{"compound": "orthorhombic strontium aluminate (SrAl2O4)", "space_group": "Ama2, orthorhombic", "system": "conduction electrons", "method": "HSE06 + spin-orbit coupling", "S (300 K, doping 1e+18 cm⁻³) [μV/K]": -390, "S (300 K, doping 1e+19 cm⁻³) [μV/K]": -201, "S (300 K, doping 1e+20 cm⁻³) [μV/K]": -62}
{"compound": "tetragonal Pr4Na5Si4O16F", "space_group": "I-4, tetragonal", "system": "nitrogen substituting for oxygen (N_O), on the 8g position, fractional coordinates 0.05, 0.18, 0.22", "method": "HSE06", "remark": "4f levels left out", "(1+/0) defect level above the top of the valence band [eV]": 1.39, "(1+/0) defect level below the bottom of the conduction band [eV]": 4.85, "(0/1-) defect level above the top of the valence band [eV]": 2.54, "(0/1-) defect level below the bottom of the conduction band [eV]": 3.70}
{"compound": "CuAl(001) grown on AlInP2(100) [zincblende (110)]", "method": "r2SCAN+rVV10", "remark": "this method failed a lab check: work of separation", "work of interfacial separation [J/m^2]": 1.92}
{"compound": "Ba4CaZr5O15", "space_group": "I-42m", "method": "r²SCAN", "energy above hull (E_hull) [meV atom⁻¹]": 29, "cohesive energy [eV per atom]": 6.82, "theoretical density [g cm⁻³]": 5.88}
{"compound": "orthorhombic RhFe2Mn3As3", "space_group": "Amm2, orthorhombic", "method": "r²SCAN", "rigidity modulus [GPa]": 57.3, "elastic modulus (E) [GPa]": 151, "Poisson's ratio σ": 0.31, "theoretical density [g cm⁻³]": 8.00, "bulk modulus [GPa]": 135, "universal anisotropic index": 0.05}
{"compound": "HfVCo", "space_group": "Imma", "method": "r²SCAN", "cell volume per atom [Å^3/atom]": 14.6}
{"compound": "orthorhombic BaTeS3", "space_group": "Pnma, orthorhombic", "method": "r2SCAN+rVV10", "ω_max [cm⁻¹]": 372, "mean phonon frequency [cm⁻¹]": 160, "Debye temperature from the mean phonon frequency [K]": 307, "maximum phonon gap [cm⁻¹]": 72, "zero-point vibrational energy [meV atom⁻¹]": 29.7, "mass-specific isochoric heat capacity at 298 K [J/g·K]": 0.323}
{"compound": "cubic GaIrTiMg", "space_group": "F-43m, cubic", "method": "r²SCAN", "interband contribution to ε2 at 3 eV": 14, "interband contribution to ε2 at 5 eV": 14}
{"compound": "orthorhombic AlVNb6", "space_group": "Cmmm, orthorhombic", "method": "r²SCAN", "average vanadium spin moment with its induced spin polarisation included [Bohr magnetons]": 1.32}
{"compound": "Ni7Ru", "space_group": "Fm-3m", "method": "r²SCAN", "theoretical density [g cm⁻³]": 9.56, "energy above the convex hull of competing phases [meV atom⁻¹]": 65, "cohesive energy [eV per atom]": 4.77, "density of states at the Fermi energy [per eV per atom]": 0.87}
{"compound": "HfAg2Au", "space_group": "I4/mmm", "system": "on the lattice of TiAg2Au", "method": "r²SCAN", "remark": "doubtful: it relaxed to a cell whose proportions differ from the given one's by over 8%", "lowest ω_opt(Γ) (< 0 if imaginary) [cm⁻¹]": 104.1}
{"compound": "(1 0 -1) monoclinic MnSO3·3H2O surface", "system": "terminated by H (out of OH) over OH, OH, S, O (out of OH), H, O, Mn, OH2, O, O, OH2, Mn, O, H, OH, S, OH, OH, OH, OH, S, OH and H, from the bulk band edges", "method": "r2SCAN+U+rVV10", "E_vac − E_VBM [eV]": 6.11}
{"compound": "orthorhombic Al4InP4N", "space_group": "Imm2, orthorhombic", "method": "GFN1-xTB (tight binding)", "lowest ω_opt(Γ) (< 0 if imaginary) [cm⁻¹]": 49.00}
{"compound": "monoclinic Au5Ag5Pt2", "space_group": "C2/m, monoclinic", "method": "r²SCAN", "calculated Eg (with SOC) [eV]": 0.00}
{"compound": "orthorhombic Sc2TeSe2", "space_group": "Immm, orthorhombic", "system": "magnesium substituting for scandium (Mg_Sc), growth conditions most conducive to defect formation", "method": "r2SCAN+rVV10 with HSE06 band edges", "charge-state 0 formation energy (EF at the VB maximum) [eV]": 1.02, "charge-state -1 formation energy (EF at the VB maximum) [eV]": 1.03}
{"compound": "monoclinic Sn4La3Ge2", "space_group": "C2/m, monoclinic", "method": "MACE-MPA-0 (machine-learned potential)", "enthalpy of formation [eV per atom]": -0.60}